Simulation summary

ordered CdS0.25Te0.75 in Pm / MACE-MPA-0 (machine-learned potential) / cell volume 253.9 Å³ / number of atoms in the cell 8